{"formula": "Fe6TaSi6", "sg": "P6/mmm, No. 191", "xc": "PBE", "remark": "not the ground state", "unit cell volume [Å³]": 158.1, "number of formula units Z": 1}